formula  symmetry  case  method  remark  γ_surf [J m⁻²]
In₂SnTe  I4̄2d  (110) facet  r2SCAN+rVV10  -  0.48
BeMgTe₃Zn  Cc  (110) facet  r²SCAN  -  0.31
Li₅MgSbTe₂  P3̄m1  (101̄3) facet  r2SCAN+rVV10  -  0.44
CdS₄Y₂ thiospinel  -  (111) facet  r²SCAN  -  0.77
BiSbSr₄Te  I2₁2₁2₁  (010) facet  r2SCAN+rVV10  -  0.63
Ba₂Pd  P4₂/mnm  (210) facet  GGA-PBEsol  -  0.53
CuTi₂W  P4/mmm  (110) facet, 4.5 Å thin film  HSE  doubtful: it includes the strain energy of another functional's geometry  2.22
AgI₄In  I4̄  (114) facet  r2SCAN+rVV10  perhaps lowered by a distortion  0.24
CCsN₅  P2₁/c  (102̄) facet, a half layer of N termination above N  r²SCAN  -  0.10
Li2CdGeO4  Pmn21  (010) surface  r²SCAN  -  0.53
CeIr2  Fd-3m  (110) surface, ending in half a plane of CeIr over Ir  r²SCAN  -  1.93
FeCuAl  P4/nmm  (100) surface, 5.8 Å film  SCAN+rVV10  doubtful: it includes the strain energy of another functional's geometry  2.25
Zr6C5  C2/m  (110) surface, 9.5 Å film  r²SCAN  -  2.52
2H-silver indium oxide  P6₃/mmc  (213̄0) facet, AgO₂ termination above 2 In  r²SCAN  -  0.99
Ir₈Mn  I4/mmm  (100) facet, a half layer of MnIr₂ termination above 3 Ir  r²SCAN  -  2.90
N₃Sc₂Ta  Pnma  (203) facet  r2SCAN+rVV10  -  1.81
BaLaMgRuO6  Cm  (11-2) surface  r²SCAN  -  1.30
Zr5Al4  P63/mcm  (0001) surface  r²SCAN  -  1.93
FeMnSi₂  P2₁  (102̄) facet  r²SCAN  -  1.91
Cu2GeTe3  Imm2  (100) surface  r2SCAN+rVV10  -  0.50
Ga₄RhSc₅  P4/mmm  (110) facet, 7.0 Å thin film  r2SCAN+SOC  doubtful: it includes the strain energy of another functional's geometry  1.36
AlPd₆  R3̄m  (101̄0) facet  r2SCAN+rVV10  -  1.94
ordered Hf₀.₈Zr₀.₂C  I4/m  (110) facet, 20.7 Å thin film  HSEsol  doubtful: it includes the strain energy of another functional's geometry  3.02
Ca₂O₅Tl₂  Cmc2₁  (130) facet  r²SCAN  -  0.67
dilithium oxide  P6̄  (101̄0) facet  r²SCAN  perhaps lowered by a distortion  0.73
La2Zr2O7  C2/m  (111) surface, ending in O over O and La  r²SCAN  -  0.94
tellurium pentoxide  P2₁  (102) facet, TeO termination above 3 O  r²SCAN  -  0.76
TbTe3  Cmcm  (010) surface, ending in 2 Te over Tb  r2SCAN+rVV10  -  0.19
Cs14Rb4O7  P-3  (01-11) surface  r2SCAN+rVV10  perhaps lowered by a distortion  0.19
Al₃Mn  Cmcm  (112) facet  r²SCAN  -  1.17
ordered In₀.₅Al₀.₅N  I4̄2d  (101) facet, a half layer of N termination above In  r²SCAN  -  2.47
chalcopyrite As₂BeGe  -  (112) facet  r2SCAN+rVV10  may be polar  1.21